PBE+D3 run on bixbyite In2O3 finished: high-frequency dielectric constant = 4.91; vs experimental value: electronic permittivity 4.08 (single crystal)
hybrid DFT (HSE06) run on FeAlO3 (R-3) finished: high-frequency dielectric constant = 4.33, n = 2.08, Δn = 0.058, electronic zero-frequency reflectivity R(0) = 0.123, αel = 5.89 Å³ per formula unit
r2SCAN and r2SCAN+rVV10 run on K2Hg3Ge2S8 (C2) finished: high-frequency dielectric constant = 5.09, ionic dielectric constant = 4.63, n = 2.26, Δn = 0.283, electronic zero-frequency reflectivity R(0) = 0.149, αel = 52.9 Å³ per formula unit
HSE06, on the structure from r2SCAN+U run on Ba6Mo3O14 (P3, #143) finished: high-frequency dielectric constant = 3.53
hybrid DFT (HSE06) run on double perovskite Ba2InTaO6 finished: high-frequency dielectric constant = 4.15, n = 2.04, Δn = 0.000, electronic zero-frequency reflectivity R(0) = 0.117, αel = 17.5 Å³ per formula unit
hybrid DFT (HSE06) run on Sr5Cr3O12F (P21, #4) finished: high-frequency dielectric constant = 3.22, n = 1.80, Δn = 0.022, electronic zero-frequency reflectivity R(0) = 0.081, αel = 32.4 Å³ per formula unit
r2SCANh run on Cs2LuGaO4 (P1, #1) finished: high-frequency dielectric constant = 2.99, lowest zone-centre optical mode frequency = 20 cm⁻¹, ω_max(Γ) with LO–TO splitting = 831 cm⁻¹
DFT (r2SCAN) run on Ti2GeO6 (Ibam, #72) (remark: has imaginary modes) finished: high-frequency dielectric constant = 3.13, n = 1.77, Δn = 0.032, electronic zero-frequency reflectivity R(0) = 0.077, αel = 15.4 Å³ per formula unit, largest ωLO among the polar modes = 1033 cm⁻¹
hybrid DFT (HSE06) run on Sr3AgSbO6 (R-3c) finished: high-frequency dielectric constant = 3.60, n = 1.90, Δn = 0.080, electronic zero-frequency reflectivity R(0) = 0.096, αel = 18.1 Å³ per formula unit
hybrid DFT (HSE06) run on Mg3ZnO4 (P-43m) finished: high-frequency dielectric constant = 2.98, n = 1.72, Δn = 0.000, electronic zero-frequency reflectivity R(0) = 0.071, αel = 8.97 Å³ per formula unit
r2SCAN and HSE06 run on Y3RuO7 (C2221, #20) finished: high-frequency dielectric constant = 4.98, ionic dielectric constant = 21.2, n = 2.23, Δn = 0.026, electronic zero-frequency reflectivity R(0) = 0.145, αel = 19.3 Å³ per formula unit
hybrid DFT (HSE06) run on AgBiOF2 (Cmcm, #63) finished: high-frequency dielectric constant = 3.87, n = 1.97, Δn = 0.167, electronic zero-frequency reflectivity R(0) = 0.106, αel = 9.01 Å³ per formula unit